Task: estimate the r²SCAN result for Y5Ni2Zn (I4/mcm).
Answer: Bader volume averaged over Y sites 19.7 Å3, Bader volume averaged over Ni sites 27.4 Å3 and Bader volume averaged over Zn sites 35.8 Å3

Task: estimate the r²SCAN result for Cu2AgGa8 (C2/m).
Answer: Cu 3d PDOS per atom integrated over occupied states 9.7, occupied Cu 3d band center relative to the Fermi level -3.89 eV, Ag 4d PDOS per atom integrated over occupied states 9.8, occupied Ag 4d band center relative to the Fermi level -5.24 eV, Ga 4s PDOS per atom integrated over occupied states 1.2 and occupied Ga 4s band center relative to the Fermi level -6.02 eV